At the r²SCAN level, Hf₄C₃S (P6₃/mmc) shows an E_f of -1.28 eV per atom. At the r²SCAN level, SrSn2F6 (C2/c) shows an E_f of -3.00 eV per atom. At the WC level, SrMgO4 (C2) shows an E_f of -1.73 eV per atom. At the r2SCAN+rVV10 level, K₂CdGeSe₄ (I4̄2m) shows an E_f of -0.96 eV per atom.